Simulation summary

compound & space group & case & functional & remark & net spin moment [μ_B/atom] \\
\hline
B2 Mn2 W1 & Cmmm & - & r²SCAN & - & 0.65 \\
C2 N2 Ni1 & C2/m & - & r²SCAN & - & 0.00 \\
Cs2 O3 Sn2 & R3̄m & - & r²SCAN+rVV10 & - & 0.00 \\
B2 Ru1 Tb1 & Pnma & - & PBE & 4f moments left out & 0.00 \\
K2PdBr2Cl2 & C2 & - & r²SCAN+rVV10 & - & 0.00 \\
A15-type V₃Ge & - & at the lattice parameters of V₃Si & LAK & - & 0.15 \\
As2 Cs1 Tc1 Ti1 & I4̄m2 & - & r²SCAN & - & 0.00 \\
NaBaP & P-62m & - & HSE06 & - & 0.00 \\
B1 C1 Th1 & C2/m & - & r²SCAN & - & 0.00 \\
B1 Fe2 Mn1 & Pnma & - & r²SCAN & - & 1.95 \\
Cu1 F2 Fe1 P2 Sr2 & Pccm & - & r²SCAN & - & 0.00 \\
H8 I1 N4 P1 & P4/nbm & - & r²SCAN+D4 & - & 0.00 \\